Simulation summary

formula, space group, theory, result
KPt2S3, "R-3m, No. 166", DFT (r2SCAN), stiffness matrix element C11 102 GPa; stiffness matrix element C12 34.6 GPa; stiffness matrix element C13 17.5 GPa; stiffness matrix element C33 37.3 GPa; stiffness matrix element C44 8.0 GPa; stiffness matrix element C14 -1.5 GPa
Ba7Br2Cl12, "P-6, No. 174", r2SCAN+rVV10, stiffness matrix element C11 55.8 GPa; stiffness matrix element C12 31.2 GPa; stiffness matrix element C13 24.1 GPa; stiffness matrix element C33 47.7 GPa; stiffness matrix element C44 13.3 GPa
V2CrSi, Ama2, DFT (r2SCAN), stiffness matrix element C11 403 GPa; stiffness matrix element C12 132 GPa; stiffness matrix element C13 131 GPa; stiffness matrix element C22 404 GPa; stiffness matrix element C23 158 GPa; stiffness matrix element C33 406 GPa
SrCu2F6, "C2/m, No. 12", DFT (r2SCAN), stiffness matrix element C44 36.6 GPa; stiffness matrix element C55 33.5 GPa; stiffness matrix element C66 9.8 GPa; stiffness matrix element C15 9.8 GPa; stiffness matrix element C25 -15.5 GPa; stiffness matrix element C35 5.5 GPa
Y4GeAs2Se, "P2/m, No. 10", DFT (r2SCAN), stiffness matrix element C11 145 GPa; stiffness matrix element C12 40.9 GPa; stiffness matrix element C13 48.3 GPa; stiffness matrix element C22 137 GPa; stiffness matrix element C23 53.0 GPa; stiffness matrix element C33 131 GPa
C4H2N5O6Rb, "Pc, No. 7", r2SCAN+rVV10 and r2SCAN, stiffness matrix element C11 27.5 GPa; stiffness matrix element C12 22.5 GPa; stiffness matrix element C13 14.3 GPa; stiffness matrix element C22 34.8 GPa; stiffness matrix element C23 18.1 GPa; stiffness matrix element C33 51.3 GPa
BaOs2P2, "I4/mmm, No. 139", DFT (r2SCAN), stiffness matrix element C11 235 GPa; stiffness matrix element C12 101 GPa; stiffness matrix element C13 60.7 GPa; stiffness matrix element C33 112 GPa; stiffness matrix element C44 31.2 GPa; stiffness matrix element C66 116 GPa
LaZn2GaGe, "Imm2, No. 44", DFT (r2SCAN), stiffness matrix element C11 133 GPa; stiffness matrix element C12 46.4 GPa; stiffness matrix element C13 54.4 GPa; stiffness matrix element C22 118 GPa; stiffness matrix element C23 62.3 GPa; stiffness matrix element C33 132 GPa
nickel tantalate, "Pbcn, No. 60", r2SCAN+U, stiffness matrix element C44 91.8 GPa; stiffness matrix element C55 99.4 GPa; stiffness matrix element C66 84.9 GPa
ZrIrPdIn, "F-43m, No. 216", DFT (r2SCAN), stiffness matrix element C11 193 GPa; stiffness matrix element C12 172 GPa; stiffness matrix element C44 76.3 GPa
Sr3Ag2As4, C2/m, r2SCAN+rVV10, stiffness matrix element C46 4.4 GPa
Au8Sn, Immm, DFT (r2SCAN), stiffness matrix element C11 149 GPa; stiffness matrix element C12 132 GPa; stiffness matrix element C13 132 GPa; stiffness matrix element C22 159 GPa; stiffness matrix element C23 124 GPa; stiffness matrix element C33 150 GPa
C26H30Cl2F2N4O2Pd, P-1, r2SCAN+rVV10, stiffness matrix element C24 -6.7 GPa; stiffness matrix element C25 -1.6 GPa; stiffness matrix element C26 4.7 GPa; stiffness matrix element C34 0.4 GPa; stiffness matrix element C35 -1.2 GPa; stiffness matrix element C36 0.5 GPa
MnPa4O10, "I4/m, No. 87", DFT (r2SCAN), stiffness matrix element C16 40.4 GPa
YAl3O6, C2/c, DFT (r2SCAN), stiffness matrix element C44 113 GPa; stiffness matrix element C55 72.4 GPa; stiffness matrix element C66 88.0 GPa; stiffness matrix element C15 23.2 GPa; stiffness matrix element C25 14.0 GPa; stiffness matrix element C35 -9.1 GPa
Hf3AlN, Cmcm, DFT (r2SCAN), stiffness matrix element C11 300 GPa; stiffness matrix element C12 109 GPa; stiffness matrix element C13 104 GPa; stiffness matrix element C22 253 GPa; stiffness matrix element C23 99.6 GPa; stiffness matrix element C33 292 GPa